Calculated properties

Mn₃Al₂Si₃O₁₂ garnet by optB88-vdW → volume of the conventional unit cell (160 atoms) 1594 Å³
Ta2NiS5 (Cmcm) by OFR2 → volume of the conventional unit cell 641.0 Å³, number of atoms in the cell 32
Ga₄AlN₄Sb (R3m) by PET-OMAD-S (machine-learned potential) → volume of the conventional unit cell (hexagonal axes, 30 atoms) 419.3 Å³, volume per atom 13.98 Å³
AlCu (P-6m2) by PBEsol → volume of the conventional unit cell 26.69 Å³, number of atoms in the cell 2
TmRuSi (P4/nmm) by r2SCAN → volume of the conventional unit cell 111.0 Å³, number of atoms in the cell 6, volume per atom 18.50 Å³
Au₂ZrGa (Fm-3m) by r2SCAN → volume of the conventional unit cell (16 atoms) 289.9 Å³
K2Li2Be3F10 (Fdd2) by r²SCAN+rVV10 → volume of the conventional unit cell 1750 Å³, number of formula units Z 8
Ag₅Cu₂ (R-3m) by EAM (force field) → volume of the conventional unit cell (hexagonal axes) 333.1 Å³, number of formula units Z 3
NbRuAgAl (I-4m2) by PBEsol → volume of the conventional unit cell (Z = 2) 123.9 Å³
BaMgO2 (P3121) by PBE0 → volume of the conventional unit cell 202.8 Å³, number of formula units Z 3
GaN (P63/mmc) by LDA → volume of the conventional unit cell (Z = 2) 38.07 Å³
Na₄Ag₂Br₅Cl (Cmmm) by PET-OMat-S+D3(BJ) (machine-learned potential) → volume of the conventional unit cell 583.0 Å³, number of formula units Z 2
PrScAgZn (P4mm) by SevenNet-0 (machine-learned potential) → volume of the conventional unit cell (Z = 1) 90.84 Å³, volume per atom 22.71 Å³
CuCoMnO₄ (P4₁22) by r²SCAN+U → volume of the conventional unit cell 273.0 Å³, number of formula units Z 4
(NH₄)₃CsSn₄F₁₂ (P1) by r2SCAN → volume of the conventional unit cell 865.3 Å³, number of atoms in the cell 64, volume per atom 13.52 Å³
ThNiH₄ (F-43m) by r2SCAN → volume of the conventional unit cell (24 atoms) 234.7 Å³
1T-hafnium diselenide (P-3m1) by r²SCAN+rVV10 → volume of the conventional unit cell (Z = 1) 75.60 Å³
In₃O₄F (Cc) by r2SCAN → volume of the conventional unit cell 430.4 Å³, number of formula units Z 4
Mn₆Co₆BP₅ (P-62m) by r2SCAN → volume of the conventional unit cell (Z = 1) 197.6 Å³, volume per atom 10.98 Å³
YAlGeO₅ (Pbam) by MACE-MPA-0 (machine-learned potential) → volume of the conventional unit cell 352.4 Å³, number of atoms in the cell 32
HfFeGe (P-62m) by PBE → volume of the conventional unit cell 137.5 Å³, number of formula units Z 3, volume per atom 15.27 Å³
CaFe₂PAs (I4mm) by PET-OMat-S (machine-learned potential) → volume of the conventional unit cell (Z = 2) 155.4 Å³
Zr₂PtNiSi₂ (R3m) by PET-OMat-S (machine-learned potential) → volume of the conventional unit cell (hexagonal axes, 18 atoms) 319.4 Å³
YNiIn (P-62m) by r2SCAN → volume of the conventional unit cell 180.1 Å³, number of atoms in the cell 9